Calculations on V3Re (P4/mmm, No. 123) with rSCAN yield a conventional cell volume of 53.83 Å³ and a number of atoms in the cell of 4.
With r²SCAN, we obtain for LiCdCo2Mn4S8 (P-42m, No. 111) a conventional cell volume (Z = 1) of 330.1 Å³.